{"compound": "zircon-type LuVO4", "space_group": "I41/amd", "system": "+4.5% uniaxial strain along [001], other dimensions held", "method": "PET-OMat-S (machine-learned potential)", "lowest ω_opt(Γ) (< 0 if imaginary) [cm⁻¹]": 70.13}
{"compound": "Ta2N2PBr", "space_group": "Pc", "method": "PET-OMAD-S (machine-learned potential)", "lowest ω_opt(Γ) (< 0 if imaginary) [cm⁻¹]": -212.9}
{"compound": "L10 TiAl", "system": "P = 10 GPa", "lab value": "TiAl (phase not stated) at ambient pressure: resistivity = 48.5 μΩ cm (fused sample)", "method": "PBEsol", "lowest ω_opt(Γ) (< 0 if imaginary) [cm⁻¹]": 298.2, "ρph(300 K) in the ab plane [uOhm cm]": 14.56, "phonon contribution to the c-axis resistivity at 300 K [uOhm cm]": 27.26, "electron-phonon coupling parameter": 0.437, "electron mean free path at 300 K [nm]": 5.526}
{"compound": "BaCd2P2", "space_group": "P-3m1, no. 164", "method": "PBEsol", "lowest ω_opt(Γ) (< 0 if imaginary) [cm⁻¹]": 68.20, "Tr(κL)/3 at 300 K [W/mK]": 5.134, "phonon thermal conductivity perpendicular to the c-axis at 300 K [W/mK]": 5.667, "κL along the c axis at 300 K [W/mK]": 4.067, "mean phonon thermal conductivity κph at 300 K, excluding phonon-isotope scattering [W/mK]": 5.336}
{"compound": "L12 PdCu3", "space_group": "Pm-3m", "system": "-0.8% biaxial strain in the (001) plane", "method": "CHGNet 0.3.0 (machine-learned potential)", "lowest ω_opt(Γ) (< 0 if imaginary) [cm⁻¹]": 97.59}
{"compound": "Pt2Si", "space_group": "I4/mmm", "system": "at 6 GPa", "method": "RPBE", "lowest ω_opt(Γ) (< 0 if imaginary) [cm⁻¹]": 136.2}
{"compound": "BAlP2", "space_group": "R3m", "method": "PBEsol", "lowest ω_opt(Γ) (< 0 if imaginary) [cm⁻¹]": 128.4, "Tr(κL)/3 at 300 K [W/mK]": 61.24, "phonon thermal conductivity perpendicular to the c-axis at 300 K [W/mK]": 62.60, "κL along the c axis at 300 K [W/mK]": 58.52, "mean phonon thermal conductivity κph at 300 K, excluding phonon-isotope scattering [W/mK]": 62.09}
{"compound": "PdSiGe", "space_group": "I-4m2", "method": "PET-OMat-S (machine-learned potential)", "lowest ω_opt(Γ) (< 0 if imaginary) [cm⁻¹]": -34.07}
{"compound": "WC-type TaN", "system": "+1.5% [1-100] uniaxial strain", "method": "PBEsol", "lowest ω_opt(Γ) (< 0 if imaginary) [cm⁻¹]": 516.5}
{"compound": "NbCuRhAl", "space_group": "P4mm, no. 99", "method": "PET-OMat-S (machine-learned potential)", "lowest ω_opt(Γ) (< 0 if imaginary) [cm⁻¹]": 136.7}
{"compound": "alpha-NiS", "space_group": "P63/mmc, no. 194", "system": "(11-20)-plane biaxial strain: +2.4%, cell clamped out of plane", "method": "PBEsol", "lowest ω_opt(Γ) (< 0 if imaginary) [cm⁻¹]": 67.61}
{"compound": "Al4TeSe2S", "system": "two-dimensional (2D) nanosheet", "method": "r2SCAN", "lowest ω_opt(Γ) (< 0 if imaginary) [cm⁻¹]": 63.25}
{"compound": "Ta2MoN3", "space_group": "P-6m2, no. 187", "method": "PET-MAD-S 1.6 (machine-learned potential)", "lowest ω_opt(Γ) (< 0 if imaginary) [cm⁻¹]": 107.1}
{"compound": "K4ZnAs2", "space_group": "R-3m, no. 166", "system": "+1% (0001) biaxial strain", "method": "PBEsol", "lowest ω_opt(Γ) (< 0 if imaginary) [cm⁻¹]": 35.07, "Tr(κL)/3 at 300 K [W/mK]": 0.939, "phonon thermal conductivity perpendicular to the c-axis at 300 K [W/mK]": 1.015, "κL along the c axis at 300 K [W/mK]": 0.786, "mean phonon thermal conductivity κph at 300 K, excluding phonon-isotope scattering [W/mK]": 0.941}
{"compound": "fluorite-type LuH2", "space_group": "Fm-3m, no. 225", "method": "PET-MAD-S 1.6 (machine-learned potential)", "lowest ω_opt(Γ) (< 0 if imaginary) [cm⁻¹]": 1086}
{"compound": "WVC2", "space_group": "P-6m2", "method": "PET-OMAD-S (machine-learned potential)", "lowest ω_opt(Γ) (< 0 if imaginary) [cm⁻¹]": 222.8}
{"compound": "CdAs2", "space_group": "I4122, no. 98", "system": "P = 1 GPa", "method": "PBEsol", "lowest ω_opt(Γ) (< 0 if imaginary) [cm⁻¹]": 49.13, "Tr(κL)/3 at 300 K [W/mK]": 3.132, "phonon thermal conductivity perpendicular to the c-axis at 300 K [W/mK]": 2.262, "κL along the c axis at 300 K [W/mK]": 4.871, "mean phonon thermal conductivity κph at 300 K, excluding phonon-isotope scattering [W/mK]": 3.149}
{"compound": "Mo3Ag", "space_group": "P4/mmm, no. 123", "method": "PBEsol", "lowest ω_opt(Γ) (< 0 if imaginary) [cm⁻¹]": 70.19}
{"compound": "B32 LiGa", "system": "-1% (001) biaxial strain", "method": "PBEsol", "lowest ω_opt(Γ) (< 0 if imaginary) [cm⁻¹]": 175.3}
{"compound": "MgO", "space_group": "Fm-3m", "system": "+1.6% uniaxial strain along [001]", "method": "PBEsol", "lowest ω_opt(Γ) (< 0 if imaginary) [cm⁻¹]": 340.8}
{"compound": "ScInN2", "space_group": "R-3m", "system": "+1% biaxial strain in the (10-10) plane", "method": "MACE-MPA-0 (machine-learned potential)", "lowest ω_opt(Γ) (< 0 if imaginary) [cm⁻¹]": 82.91}
{"compound": "Ta3HfC4", "space_group": "P4/mmm, no. 123", "method": "r2SCAN", "lowest ω_opt(Γ) (< 0 if imaginary) [cm⁻¹]": 116.6}
{"compound": "rosiaite-type PbSb2O6", "method": "PBEsol", "lowest ω_opt(Γ) (< 0 if imaginary) [cm⁻¹]": 75.97}
{"compound": "MgZn2O3", "space_group": "Imm2", "method": "LDA", "lowest ω_opt(Γ) (< 0 if imaginary) [cm⁻¹]": 120.7, "mean high-frequency relative permittivity": 4.041, "mean long-wavelength refractive index": 2.010}